First-principles data

Within r²SCAN, La2Ni4InP3 (space group P-4m2) is found to have a La 5d PDOS per atom integrated over occupied states of 2.3, a mean energy of the filled lanthanum 5d states measured from the Fermi level of -3.03 eV, a La 4f PDOS per atom integrated over occupied states of 0.2, a mean energy of the filled lanthanum 4f states measured from the Fermi level of -1.99 eV, a Ni 3d PDOS per atom integrated over occupied states of 8.9 and a mean energy of the filled nickel 3d states measured from the Fermi level of -1.96 eV. Within r²SCAN, Mg2NbPd3Sb3 (space group Cc) is found to have an electron density-of-states effective mass of 3.2 m₀, a conduction band effective density of states N_c at 300 K of 1.4e+20 per cm³, a CB1–CB2 separation of 0.00 eV, an effective mass of holes of 0.75 m₀, a m_h* (DOS) of 1.0 m₀ and an effective DOS N_v (T = 300 K) of 2.6e+19 per cm³. Rb4TiO4 (space group P-1) was studied in r²SCAN, where its mean Bader charge on rubidium atoms equals 0.82 e, its mean Bader charge on titanium atoms equals 2.15 e and its mean Bader charge on oxygen atoms equals -1.36 e. LaBi2O4I (space group P4/mmm) was studied in r²SCAN, where its position of the strongest Raman peak equals 53 cm⁻¹, its percentage share of the strongest Raman line in the spectrum's area equals 50, its Raman efficiency of the strongest peak equals 750 ×10⁻⁹ per cm per sr, its total Raman scattering efficiency S equals 1500 ×10⁻⁹ per cm per sr and its orientationally averaged clamped-ion permittivity equals 6.08. Within r2SCAN+rVV10, CaCl2 (space group Pbcn) is found to have an E_above_hull of 8 meV atom⁻¹, an atomization energy per atom of 4.41 eV/atom and a mass per unit volume of 2.26 g/cc. As measured, CaCl2 (Pnnm) has a cohesive energy of 4.23 eV per atom and a density of 2.15 g/cm³ (given as specific gravity). P-type transport in magnesium gallate (MgGa2O4) (space group P4122) was studied in r2SCAN + spin-orbit coupling, where its 600 K Seebeck coefficient when doped to 1e+18 carriers per cubic centimeter equals 810 μV K⁻¹, its 600 K Seebeck coefficient when doped to 1e+19 carriers per cubic centimeter equals 611 μV K⁻¹, its 600 K Seebeck coefficient when doped to 1e+20 carriers per cubic centimeter equals 414 μV K⁻¹ and its 600 K Seebeck coefficient when doped to 1e+21 carriers per cubic centimeter equals 226 μV K⁻¹. Within r²SCAN, CsRbCO3 (space group C2/c) is found to have a hydrostatic pressure coefficient of the energy gap of 198 meV/GPa, a calculated slope of E_g versus the natural logarithm of volume of -5.72 eV, a calculated volume deformation potential of the minimum direct band gap of -5.72 eV and a modulus of hydrostatic compression of 28.9 GPa. Au2InGe (space group R-3m) was studied in r²SCAN, where its PDOS(E_F) of gold 5d orbitals per eV per atom of Au equals 0.096, its PDOS(E_F) of indium 5s orbitals per eV per atom of In equals 0.14, its PDOS(E_F) of indium 5p orbitals per eV per atom of In equals 0.37, its PDOS(E_F) of germanium 4s orbitals per eV per atom of Ge equals 0.052 and its PDOS(E_F) of germanium 4p orbitals per eV per atom of Ge equals 0.65.